First-principles data

IrCoZr₄ (I422, No. 97) by GGA-PBEsol => cell volume V (Z = 2) 224.1 Å³
PtAu2 (I4/mmm) by GGA-PBEsol => volume of the unit cell (6 atoms) 97.71 Å³
In₂O (Pn3̄m, No. 224) by GGA-PBEsol => unit cell volume 127.2 Å³, number of atoms in the cell 6, volume per atom 21.20 Å³
B₄As₃N (P4̄3m, No. 215) by GGA-PBEsol => volume of the unit cell 91.34 Å³, number of atoms in the cell 8
Ti₈C₇ (Fm3̄m, No. 225) by r²SCAN => cell volume 646.2 Å³, number of formula units Z 4, volume per atom 10.77 Å³
AlAuS₂ (I4̄2d, No. 122) by mBEEF => unit-cell volume 330.3 Å³, number of formula units Z 4
ZrBaF₆ (Fm3̄m, No. 225) by GGA-PBEsol => cell volume V 776.8 Å³, number of formula units Z 4
HfCu₂Ca₂S₅ (C2/m, No. 12) by r²SCAN => unit cell volume (20 atoms) 386.0 Å³